Calculated properties

AgAuNiSn (P3m1), external pressure of 2.5 GPa; PBEsol+DMFT; Sommerfeld constant 3.920 mJ/(mol K²)
ZrZn22 (Fd-3m); r²SCAN; energy above the hull (EAH) 7 meV/atom; crystal binding energy relative to isolated atoms 1.73 eV per atom; density of states at the Fermi level 0.15 per eV per atom; bare Sommerfeld coefficient 8.3 mJ/(mol K²); D_calc 7.54 g/cm³
Ti4FeZn (P4/mmm); PBEsol+DMFT; Sommerfeld constant 10.740 mJ/(mol K²)
ZrTl (P4/mmm); r²SCAN; energy above the hull (EAH) 0.0 meV/atom; crystal binding energy relative to isolated atoms 4.05 eV per atom; density of states at the Fermi level 0.58 per eV per atom; bare Sommerfeld coefficient 2.72 mJ/(mol K²); D_calc 10.9 g/cm³; formation energy with SOC -0.215 eV per atom
Li3RhAl4 (I4/mmm); r2SCAN, harmonic; band-edge frequency ratio f_upper/f_lower of the first phononic bandgap calculated with r2SCAN (1 if no gap exists) 1.44; DFT-r2SCAN zero point energy 54.4 meV/atom; r2SCAN phonon entropy S_ph(298 K) 172.8 J/(mol K)
orthorhombic PdSi, biaxially strained by -2.4% in the (100) plane; PBEsol+DMFT; Sommerfeld constant 1.058 mJ/(mol K²)
Ni8Sb (110) surface (I4/mmm), 10.6 Å thick layer; PBEsol+DMFT; Sommerfeld constant 110.25 mJ/(mol K²)
Zr3NiIr2Ga3 (P-62m); r²SCAN; energy above the hull (EAH) 0.0 meV/atom; crystal binding energy relative to isolated atoms 5.81 eV per atom; density of states at the Fermi level 0.37 per eV per atom; bare Sommerfeld coefficient 7.83 mJ/(mol K²); D_calc 10.3 g/cm³; formation energy with SOC -0.865 eV per atom
Ti6Co5Ir (Immm); PBEsol+DMFT; Sommerfeld constant 55.74 mJ/(mol K²)
Y3WN5 (Pnma); PET-MAD, harmonic, at constant volume, on a structure that the potential relaxed and DFT didn't; harmonic vibrational heat capacity at T = 298 K using a machine-learning force field (MLFF) 175.5 J/(mol K)
SrCu2Ga (R-3m); r²SCAN; phonon entropy at 50 K 21.2 J/(mol K); phonon entropy at 100 K 61.2 J/(mol K); phonon entropy at 200 K 119.2 J/(mol K); phonon entropy at 298 K 156.8 J/(mol K); phonon entropy at 600 K 225.2 J/(mol K); phonon entropy at 1000 K 275.6 J/(mol K)
NbCr4C3 (R-3m); a learned potential, harmonic, on a structure that the potential relaxed and DFT didn't; first phononic band gap edge ratio from a machine-learned interatomic potential (upper/lower, 1 when there is no gap) 1.62; MLIP zero-point energy E_ZPE 71.8 meV/atom; vibrational entropy at 298 K from a machine-learning potential 137.6 J/(mol K)
Li3AmSb2 (P-3m1); r²SCAN; energy above the hull (EAH) 1 meV/atom; crystal binding energy relative to isolated atoms 2.88 eV per atom; density of states at the Fermi level 0.52 per eV per atom; bare Sommerfeld coefficient 7.32 mJ/(mol K²); D_calc 6.29 g/cm³; formation energy with SOC -0.874 eV per atom
La4NiPdN4 (Cmmm), biaxially strained by +1.2% in the (001) plane; PBEsol+DMFT; Sommerfeld constant 0.52 mJ/(mol K²)
Zr4C2TeSe (P-6m2); r²SCAN; energy above the hull (EAH) 5 meV/atom; crystal binding energy relative to isolated atoms 6.56 eV per atom; density of states at the Fermi level 0.20 per eV per atom; bare Sommerfeld coefficient 3.68 mJ/(mol K²); D_calc 7.12 g/cm³; formation energy with SOC -1.214 eV per atom
Co2PdP (Cmcm); r²SCAN; energy above the hull (EAH) 104 meV/atom; crystal binding energy relative to isolated atoms 4.54 eV per atom; density of states at the Fermi level 0.46 per eV per atom; bare Sommerfeld coefficient 4.36 mJ/(mol K²); D_calc 8.94 g/cm³